Calculated properties

1. Au(111) on BAs(110) (zinc blende structure): r²SCAN+rVV10 with HSE06 band edges Ec − EF at the interface 1.43 eV
2. a-Tm2O3/1L MoS2 stack: r²SCAN with hybrid band edges (remark: a learned potential made the glass; this method failed its lab check; 4f levels left out) electron barrier height 3.193 eV
3. YSi on a Si(110) substrate, with Se segregated at the interface: r²SCAN with HSE06 band edges (remark: this method failed its lab check) Ec − EF at the interface 0.58 eV, EF − Ev at the interface 0.54 eV
4. tetragonal Mo2N(001) contact to cubic CdS(100): r²SCAN+rVV10 with HSE06 band edges (remark: this method failed a lab check: a barrier's change between two metals on one substrate) Ec − EF at the interface 0.45 eV, EF − Ev at the interface 1.66 eV
5. tetragonal TiAlN2(001) [rock salt (100)] contact to monoclinic Ag2SiS3(001): r²SCAN+rVV10 with HSE06 band edges (remark: this method failed a lab check: a barrier's change between two metals on one substrate) Ec − EF at the interface 0.36 eV, EF − Ev at the interface 2.15 eV
6. Ni3Sn4 on a 6H-SiC(0001) substrate: r²SCAN with HSE06 band edges (remark: this method failed its lab check) Ec − EF at the interface 1.09 eV, EF − Ev at the interface 1.82 eV
7. W on a 3C-SiC(001) substrate: r²SCAN with HSE06 band edges (remark: this method failed its lab check) Ec − EF at the interface 0.87 eV, EF − Ev at the interface 1.35 eV; vs expt.: W on SiC: Schottky barrier for electrons 0.79 eV (n-type, CVD W), Schottky barrier for holes 1.89 eV (p-type, CVD W)
8. Bi on Ge(110): r²SCAN with HSE06 band edges Ec − EF at the interface 0.64 eV, EF − Ev at the interface 0.02 eV